Simulation summary

compound & symmetry & functional & density of states N(E) averaged over approximately EF ± 0.2 eV [states/eV per atom] \\
\hline
TaSi & Pnma & TPSS & 0.514 \\